Task: estimate the PBEsol0 result for HfSn$_2$S$_4$Se$_2$ (Cm) (-1.2% isotropic strain within the (001) plane).
Answer: computed minimum direct band gap 2.211 eV

Q: What does r²SCAN+rVV10 give for the 121Sb Mössbauer spectrum of NaHgSb (P63mc)?
A: The isomer shift at Sb nuclei (InSb standard) is -0.06 mm/s, the e²qQ for Sb is 0.73 mm/s, the electric field gradient V$_{zz}$ at Sb is -1.67 ×10²¹ V/m² and the η$_Q$(Sb) is 0.00.

Task: estimate the r2SCAN meta-GGA result for BaSrAu10 (Pmmm).
Answer: real relative permittivity (n² − k²) at 633 nm -4.1 and optical dielectric constant (imaginary part, 633 nm) 10

Task: estimate the DFT (PBEsol) result for Sn$_3$Pb$_3$STe$_5$ (Cm).
Answer: volume 30.9 Å3/atom

Q: What does r²SCAN+U give for MnTa2(P2O7)3 (P21/c)?
A: The effective mass of electrons is 6.70 m_e.

Q: What does r²SCAN+rVV10 give for F-43m CdS(110) on Cc Cu2SiS3(010)?
A: The work of separation is 0.49 J/m2, the closest atomic contact across the interface is 2.22 Å and the potential step due to the interface dipole is -0.48 eV.

Q: What does HSE06 hybrid DFT give for Ti on In's site next to interstitial O in bixbyite In2O3 (Ia-3) (remark: shallow levels aren't counted)?
A: The most positive stable charge state is 2 e and the minimum stable charge is -1 e.

Task: estimate the r²SCAN+rVV10 result for non-crystalline 95HfO$_2$–5GeO$_2$ (mol%) (remark: a learned potential made the glass).
Answer: electronic dielectric constant 4.34 and relative permittivity ε$_r$ (static) 20.2